DFT results

When Cu₅La₅O₁₃ (space group P4/m) is calculated with HSE06 hybrid DFT, the computed E_gap is 0.63 eV.